crystal	space group	system	theory	result	experiment
C6H2O2NBr3	C2/c	-	r2SCAN+D4	magnetization M 0.00 μB per atom	-
CuHgAlCl6	C2	-	HSE	calculated Eg (direct) 2.94 eV	-
Ta2NbC3	I4/mmm	-	MACE-MPA-0 (machine-learned potential)	E_f -0.61 eV per atom	-
LiCaBO3	P-62m	-	r²SCAN	E_f -2.83 eV per atom	-
Li2RhAl	F-43m	with the lattice vectors of Li2AgAl	PET-OMAD-S (machine-learned potential)	min. optical phonon freq. at Γ (imag. as negative) 165.9 cm⁻¹	-
NaGaSe2S2	P1	-	r2SCAN+rVV10	energy relative to competing phases 187 meV per atom	-
KSbCl6	C2/c	-	r2SCAN+rVV10	E_f -1.34 eV per atom	-
LaBi2Te2I5	Pm	-	r2SCAN with spin-orbit coupling	r²SCAN spin-splitting energy ΔE at the VBM 165 meV; valence-band-edge Rashba constant calculated with r²SCAN 1.86 eV Å; fraction of the valence-band-edge spin texture along a single axis (r2SCAN) 58 %; overall uniaxial spin fraction at the valence band maximum in r²SCAN 57 %; r2SCAN spin splitting at the conduction band minimum 238 meV	-
Rb2KInF6	R3	-	r²SCAN	mass density 3.65 g/cm^3; energy relative to competing phases 34 meV per atom; E_coh 3.95 eV per atom	-
NaInBr2	Cmcm	-	optB86b-vdW	calculated VBM–CBM gap 1.12 eV	-
t-ZrO2	-	(100) surface, 8.9 Å thick	TPSS	E_vac − E_CBM 1.86 eV	ZrO2 (phase not stated): surface electron affinity 2.5 eV
Zr5Os3N	P63/mcm	-	a learned potential, quasi-harmonic to first order, on a structure that the potential relaxed and DFT didn't	direction-averaged linear CTE at 300 K (MLIP) 7.7 10⁻⁶/K; MLIP-predicted mean CLTE, 300 K to 1000 K 8.1 10⁻⁶/K; average Grüneisen parameter at 300 K from a machine-learning potential 2.00; (∂P/∂T)_V at 300 K from a machine-learned interatomic potential 4.49 MPa/K; linear thermal expansion coefficient along the a axis at 300 K from a machine-learning potential 8.2 10⁻⁶/K; MLIP-predicted axial thermal expansion coefficient αb at 300 K 8.2 10⁻⁶/K	-